Compound & Symmetry & Theory & Cell volume V (56 atoms) [Å³] & Volume per atom [Å³] \\
\hline
NiAlCr4Te8 & F-43m & r2SCAN meta-GGA & 1444 & 25.78 \\